| Compound | Symmetry | Case | Method | Remark | Result |
|---|---|---|---|---|---|
| orthorhombic HgAg2SiO4 | #42 | holes | r2SCAN with spin–orbit coupling | The undoped crystal's own electrons and holes change the coefficient by 10 μV/K or more up to 10²⁰ per cm³ at 300 K, up to 10²¹ at 600 K and up to 10²¹ at 900 K, and the second set's often at heavier doping and lower temperature too. Those values, of which some even have their sign reversed, hang on the gap, and on giving electrons and holes the same relaxation time. r2SCAN usually makes a gap too narrow. HSE06 gives these bands a gap of 1.09 eV | Seebeck coefficient at 300 K (doping 1e+18 per cm³) -83 μV/K; Seebeck coefficient at 300 K (doping 1e+19 per cm³) -19 μV/K; Seebeck coefficient at 300 K (doping 1e+20 per cm³) 231 μV/K; Seebeck coefficient at 300 K (doping 1e+21 per cm³) 116 μV/K |
| In2Ca3Si3O12 garnet | - | Si-site Al (Al_Si), in the growth environment that most promotes this defect | r2SCAN with HSE06 band edges | further charges may be stable | formation energy with Fermi level in mid gap 0.17 eV |
| rhombohedral Al2SrSb2 | #166 | holes | HSE06 with spin–orbit coupling | - | Seebeck coefficient at 900 K (doping 1e+19 per cm³) 118 μV/K; Seebeck coefficient at 900 K (doping 1e+20 per cm³) 103 μV/K |
| rhombohedral LiK2As | #160 | in the unit cell of K2LiP | HSEsol | - | computed band gap 0.75 eV |
| hexagonal Zn3Ni2Hf | #191 | - | r2SCAN meta-GGA | - | quadrupole coupling size (Ni) 6.44 MHz; highest NQR line (Ni) 3.22 MHz; field gradient Vzz (Zn) 5.61 ×10²¹ V/m²; field gradient's asymmetry (Zn) 0.76; quadrupole coupling size (Zn) 16.6 MHz; highest NQR line (Zn) 4.56 MHz |
| triclinic C18H28Cl4N4O10S2Zn | #2 | (100) slab, terminated by H over H (out of CH2), half a layer of H, C, CH (out of CH2) and H, from the bulk band edges | r2SCAN+rVV10 | - | surface ionization energy 5.75 eV |
| monoclinic Ga2SrO4 | #14 | electrons | HSE06 hybrid DFT | - | Seebeck coefficient at 300 K (doping 1e+18 per cm³) -368 μV/K; Seebeck coefficient at 300 K (doping 1e+19 per cm³) -181 μV/K; Seebeck coefficient at 300 K (doping 1e+20 per cm³) -52 μV/K |
| elpasolite ErNaRb2F6 | - | - | r2SCAN meta-GGA | - | field gradient Vzz (Rb) 0.00 ×10²¹ V/m²; field gradient Vzz (Na) 0.00 ×10²¹ V/m²; field gradient Vzz (Er) 0.00 ×10²¹ V/m² |
| tetragonal Ga2Co5Fe | #123 | - | r2SCAN meta-GGA | - | largest atomic moment 3.05 μB; magnetisation 1.37 T; size of the spin polarisation at Fermi level 9 %; lead of parallel spins over the best other order 96 meV per magnetic atom |
| In2O3 | P63/mmc | - | r2SCAN meta-GGA | - | electron density of states mass 0.18 m_e; effective density of conduction states at 300 K 2e+18 per cm³; distance to the next conduction band 1.92 eV; hole mass 3.9 m_e; hole density of states mass 9.0 m_e; effective density of valence states at 300 K 6.8e+20 per cm³ |
| orthorhombic Cs2As3 | #69 | - | r2SCAN+rVV10 shifted to the HSE06 gap | - | onset of direct absorption at 10 per μm 1.52 eV; efficiency of an ideal solar cell 0.5 μm thick by direct absorption 20.3 % |
| orthorhombic UAuRbTe3 | #63 | - | r2SCAN+rVV10 | - | field gradient Vzz (Rb) 0.75 ×10²¹ V/m²; field gradient's asymmetry (Rb) 0.49; quadrupole coupling size (Rb) 2.43 MHz; highest NQR line (Rb) 1.26 MHz |